Simulation summary

tetragonal Ba$_3$SiO$_5$ in I4/mcm / r2SCAN / compressive thermal stress along a per unit temperature rise in a fixed cell at 300 K 4.6 MPa/K / temperature derivative of thermal pressure in the b direction at 300 K 4.6 MPa/K / compressive thermal stress along c per unit temperature rise in a fixed cell at 300 K 3.7 MPa/K
tetragonal Pd$_2$YSi$_2$ in I4/mmm / r2SCAN / compressive thermal stress along a per unit temperature rise in a fixed cell at 300 K 4.4 MPa/K / temperature derivative of thermal pressure in the b direction at 300 K 4.4 MPa/K / compressive thermal stress along c per unit temperature rise in a fixed cell at 300 K 4.0 MPa/K
ZrFeP in Pnma / r2SCAN / compressive thermal stress along a per unit temperature rise in a fixed cell at 300 K 4.4 MPa/K / temperature derivative of thermal pressure in the b direction at 300 K 5.3 MPa/K / compressive thermal stress along c per unit temperature rise in a fixed cell at 300 K 2.8 MPa/K
rhombohedral Ni$_5$Sr$_6$O$_{15}$ in R32 / r2SCAN+U / compressive thermal stress along a per unit temperature rise in a fixed cell at 300 K 3.9 MPa/K / temperature derivative of thermal pressure in the b direction at 300 K 3.9 MPa/K / compressive thermal stress along c per unit temperature rise in a fixed cell at 300 K 4.2 MPa/K